Experimental results

compound, source, unit-cell volume [Å³]
"Na2S (fluorite, Fm-3m, 12 atoms per cell, X-ray diffraction)", experimental, 278.4